When GeSi15 [P-1] is calculated with r²SCAN, the energy above hull is 2 meV/atom, the cohesive energy is 4.62 eV/atom and the density is 2.52 g/cm³.
When monoclinic Ce2 Hf1 P6 Sr3 [C2/m] is calculated with r2SCAN+rVV10, the energy above hull is 10 meV/atom, the cohesive energy is 5.00 eV/atom, the density is 5.00 g/cm³ and the formation energy with spin-orbit coupling is -1.465 eV/atom.
We ran r²SCAN on monoclinic H2 K1 O4 P1 [P2/c] and found that its energy above hull is 34 meV/atom, its cohesive energy is 4.46 eV/atom and its density is 2.23 g/cm³. Experimentally, H2 K1 O4 P1 (phase not stated) has a density of 2.338 g/cm³ (tetragonal).
When Ag2AlBS4 [I-4] is calculated with r²SCAN, the energy above hull is 28 meV/atom, the cohesive energy is 4.03 eV/atom and the density is 4.25 g/cm³.
We ran r2SCAN+rVV10 on trigonal Cl6 In1 Nd1 Pb1 [P-31c] (remark: 4f levels left out) and found that its energy above hull is 96 meV/atom, its density is 3.79 g/cm³ and its formation energy with spin-orbit coupling is -1.813 eV/atom.
When monoclinic Mg2 Nb2 O7 [C2/m] is calculated with r²SCAN, the energy above hull is 65 meV/atom, the cohesive energy is 6.22 eV/atom and the density is 3.88 g/cm³.
We ran r2SCAN+rVV10 on rhombohedral Ag2 Cl6 Zr1 [R-3] and found that its energy above hull is 0.0 meV/atom, its cohesive energy is 3.75 eV/atom and its density is 3.97 g/cm³.
We ran r2SCAN+rVV10 on FrRb2Br3 [P-3m1] and found that its energy above hull is 24 meV/atom, its density is 4.06 g/cm³ and its formation energy with spin-orbit coupling is -1.961 eV/atom.
We ran r2SCAN+rVV10 on trigonal Cl6 Cs2 Ir1 Li1 [P-3m1] and found that its energy above hull is 0.0 meV/atom, its cohesive energy is 3.62 eV/atom, its density is 4.31 g/cm³ and its formation energy with spin-orbit coupling is -1.760 eV/atom.
We ran r²SCAN on Rb2BiPuO6 [Fm-3m] and found that its energy above hull is 0.0 meV/atom, its cohesive energy is 4.47 eV/atom, its density is 7.30 g/cm³ and its formation energy with spin-orbit coupling is -2.072 eV/atom.
We ran r2SCAN+rVV10 on triclinic C13H12AlCl3N2 [P-1] and found that its energy above hull is 166 meV/atom, its cohesive energy is 4.99 eV/atom and its density is 1.52 g/cm³.
When monoclinic Ce1 Na2 Np2 S6 [C2/m] is calculated with r2SCAN+rVV10, the energy above hull is 56 meV/atom, the cohesive energy is 5.09 eV/atom, the density is 5.07 g/cm³ and the formation energy with spin-orbit coupling is -1.893 eV/atom.
When tetragonal Fe1 O4 Sb1 [I-4m2] is calculated with r2SCAN+U, the energy above hull is 48 meV/atom, the density is 5.39 g/cm³ and the formation energy with spin-orbit coupling is -1.639 eV/atom. Experimentally, Fe1 O4 Sb1 (rutile, P42/mnm) has a density of 6 g/cm³ (powder).
We ran r²SCAN on rhombohedral Ba2 Hf1 S6 Ti1 [R-3m] and found that its energy above hull is 36 meV/atom, its cohesive energy is 5.29 eV/atom, its density is 4.77 g/cm³ and its formation energy with spin-orbit coupling is -2.009 eV/atom.
When triclinic Cr1 Mn2 O4 [P-1] is calculated with r2SCAN+U, the energy above hull is 12 meV/atom and the density is 4.89 g/cm³.
When monoclinic Ba2 Br6 Li1 Na1 [P21/c] is calculated with r2SCAN+rVV10, the energy above hull is 15 meV/atom, the cohesive energy is 3.84 eV/atom and the density is 4.34 g/cm³.
We ran r2SCAN+rVV10 on orthorhombic Cu1 La2 Se4 Tl1 [Cmcm] and found that its energy above hull is 20 meV/atom, its cohesive energy is 4.80 eV/atom, its density is 6.32 g/cm³ and its formation energy with spin-orbit coupling is -1.560 eV/atom.
We ran r²SCAN on tetragonal Au2 F8 Mg1 [I-4] and found that its energy above hull is 66 meV/atom, its cohesive energy is 3.27 eV/atom, its density is 6.29 g/cm³ and its formation energy with spin-orbit coupling is -1.873 eV/atom.
We ran r²SCAN on monoclinic H5 K2 Na3 [C2/m] and found that its energy above hull is 19 meV/atom, its cohesive energy is 1.93 eV/atom and its density is 1.46 g/cm³.
We ran r²SCAN on monoclinic Cs3 O6 Rb2 Re1 [C2/m] and found that its energy above hull is 0.0 meV/atom, its cohesive energy is 4.12 eV/atom, its density is 5.75 g/cm³ and its formation energy with spin-orbit coupling is -1.766 eV/atom.
When rhombohedral Al2 Li1 O6 Sb1 [R3] is calculated with r²SCAN, the energy above hull is 71 meV/atom, the cohesive energy is 5.35 eV/atom, the density is 4.86 g/cm³ and the formation energy with spin-orbit coupling is -2.515 eV/atom.
We ran r2SCAN+rVV10 on rhombohedral Br8 Mg1 Rb3 Tl3 [R-3m] and found that its energy above hull is 52 meV/atom, its cohesive energy is 3.03 eV/atom, its density is 4.37 g/cm³ and its formation energy with spin-orbit coupling is -1.443 eV/atom.
We ran r²SCAN on monoclinic F4 Pd1 Tl1 [C2/c] and found that its energy above hull is 27 meV/atom, its cohesive energy is 3.31 eV/atom, its density is 6.85 g/cm³ and its formation energy with spin-orbit coupling is -1.668 eV/atom.
We ran r2SCAN+rVV10 on monoclinic Ac1 Cs1 S3 Sn1 [P21/m] and found that its energy above hull is 60 meV/atom, its cohesive energy is 4.48 eV/atom, its density is 4.48 g/cm³ and its formation energy with spin-orbit coupling is -1.585 eV/atom.